ZrSn2 in Fddd was studied in r2SCAN, where its width of the energy window where the principal components of Re ε differ in sign equals 0.00 eV, its C* equals 2, its L* colour parameter equals 78, its a* equals 1, its b* value equals -2 and its smallest principal value of ħω_p equals 4.55 eV.
Within r2SCAN+rVV10, C13H20O2 in Cc is found to have an electron density-of-states effective mass of 9.4 m₀, an effective density of states in the conduction band at 300 K of 7.3e+20 per cm³, an energy offset of the second conduction band from the first of 0.04 eV, an effective mass of a hole (m*h) of 8.5 m₀, a hole density-of-states effective mass of 7.3 m₀ and a valence band effective density of states Nv at 300 K of 4.9e+20 per cm³.
Fe1 Ir1 Li3 O5 in P-1, No. 2 was studied in r2SCAN+U, where its electron effective mass at 22° from the normal to the ab plane equals 24 m₀.
stannite Cu2CdSnS4 was studied in HSE06 with spin-orbit coupling where it matters, over all directions, where its electron effective mass m* equals 0.17 m₀.
a-Ta2O5–TiO2–ZrO2–Y2O3 (20.1 mol% Ta2O5, 35.1 mol% TiO2, 35.1 mol% ZrO2, 9.7 mol% Y2O3) was studied in r2SCAN+rVV10 (remark: a learned potential made the glass), where its minimum thermal conductivity κ_min at 300 K from the Cahill model equals 0.97 W/mK, its high-temperature limit of the Cahill-Pohl minimum thermal conductivity equals 1.1 W/mK, its longitudinal sound velocity equals 5.10 km/s and its vT equals 2.73 km/s.
Within HSE06, a Mn_Mo center in Br1 Mo1 Nd1 O4 in P-1, No. 2 (lattice site 2i, frac. coords [0.23, 0.82, 0.13]) (remark: 4f levels left out) is found to have an E(0/-) - E_VBM of 0.43 eV, an E_CBM - E(0/-) of 2.64 eV, an E(-/2-) - E_VBM of 2.21 eV and an E_CBM - E(-/2-) of 0.86 eV.
Within r2SCAN, Ca1 In3 Sc2 in P4/mmm, No. 123 is found to have a heat of formation of -0.5 eV/atom.
Within r2SCAN+rVV10, P-4m2 InGaSb2(100) [zincblende (110)] on I-42d CuAlSe2(110) is found to have a W_sep of 0.46 J m-2, a shortest distance across the interface of 2.55 Å and an interface dipole Δ of -0.40 eV.
Within r2SCAN, Ba3 Ga4 Zn2 in P-62m, No. 189 is found to have a maximum on-site magnetic moment of 0.06 μ_B, a spontaneous magnetization of 0.01 T, an absolute value of the spin polarization at EF of 29 % and an E(lowest non-FM order) − E(FM) of 6 meV per magnetic atom.
ordered ZnGe0.5Si0.5N2 in P21, No. 4 was studied in r2SCAN, where its max. principal κL (300 K, BTE, r2SCAN) equals 53.07 W/mK.
Ba2CaCuGa2F14 in C2/c was studied in r2SCAN, where its spontaneous magnetization equals 0.043 T.
Within r2SCAN+rVV10, Cl3 Cs1 Li2 in Pbcn, No. 60 is found to have a mean Bader atomic volume of cesium of 38.1 Å^3, a mean Bader atomic volume of lithium of 3.5 Å^3 and a mean Bader atomic volume of chlorine of 35.4 Å^3.
Within PET-MAD-S 1.6 (machine-learned potential), Ga2 Hf1 Pd1 in Pnma, No. 62 is found to have a lowest zone-centre optic mode frequency (negative when imaginary) of 63.49 cm⁻¹.
KSmGeSe4 in P21 was studied in r2SCAN+rVV10 (remark: without LO-TO splitting), where its highest optical phonon frequency at Γ equals 305 cm⁻¹.
Ba1 Rh2 Sn1 in P63/mmc, No. 194 was studied in r2SCAN, where its volume-normalized absorption cross section of a small nanosphere in water (400–700 nm) equals 19 μm²/μm³ and its volume-normalized absorption cross section of a small nanosphere in water (700–1350 nm) equals 5.6 μm²/μm³.
Within r2SCAN, NbFe2Pd6 in C2/m is found to have a distance between nearest iron atoms of 2.62 Å, a shortest Fe–Pd bond length of 2.65 Å and a shortest Nb–Pd bond length of 2.71 Å.
L10 VPt was studied in r2SCAN, where its lattice vibrational free energy at 50 K equals 32 meV atom⁻¹, its lattice vibrational free energy at 100 K equals 29 meV atom⁻¹, its lattice vibrational free energy at 200 K equals 11 meV atom⁻¹, its lattice vibrational free energy at 298 K equals -17 meV atom⁻¹, its lattice vibrational free energy at 600 K equals -147 meV atom⁻¹ and its lattice vibrational free energy at 1000 K equals -379 meV atom⁻¹.
ordered Cd0.4Hg0.6Te in R3m, No. 160 was studied in Stillinger-Weber (force field), where its lowest zone-centre optic mode frequency (negative when imaginary) equals 23.64 cm⁻¹.
Al5 Co4 Mn1 in P4/mmm, No. 123 (using the MnCo4Ga5 cell parameters) was studied in r2SCAN, where its magnetic moment equals 0.3 μB/atom.
Ir6 Mn1 V1 in P4/mmm, No. 123 was studied in r2SCAN, where its absolute value of the nuclear quadrupole coupling constant of manganese equals 7.36 MHz and its highest ν_NQR(Mn) equals 2.21 MHz.
Ag1 La2 Zn3 in Fmmm, No. 69 was studied in r2SCAN, where its silver electric field gradient (Vzz) equals 14.4 ×10²¹ V/m² and its silver electric field gradient (EFG) asymmetry parameter equals 0.10.
ordered NbAs0.25P0.75 in Pmm2, No. 25 was studied in PBEsol, where its atomic volume equals 16 A^3/atom.
Within HSE06, ordered Hg0.5Zn0.5S0.875Se0.125 in P3m1, No. 156 is found to have a calculated electronic band gap of 0.7 eV.
Within HSE06, La2 Nb2 O9 Pb1 in I4/mmm, No. 139 is found to have a calculated electronic band gap of 2.6 eV.